Within LDA, SnIn$_2$Te$_4$ (R$\bar{3}$m, no. 166) is found to have a volume of the unit cell (hexagonal axes) of 629.8 Å³ and a number of atoms in the cell of 21.
Within PBE, InGaAsSb (P222$_1$, no. 17) is found to have a volume of the unit cell of 238.5 Å³, a number of formula units Z of 2 and a volume per atom of 29.81 Å³.